Compound; Method; Density [g/cm³]
filled skutterudite CePt4Ge12; r2SCAN meta-GGA; 9.21